Simulation summary

[r2SCAN+rVV10] CaLa5Te6 in C2/m: intraband plasma frequency = 3.48 eV, rms electron group velocity at E_F = 5.19 ×10⁵ m/s, interconnect figure of merit ρλ = 22.3 ×10⁻¹⁶ Ω m², ω_p,min = 3.25 eV, ħω_p (max) = 3.73 eV, figure of merit ρλ along the optimal transport axis = 19.9 ×10⁻¹⁶ Ω m²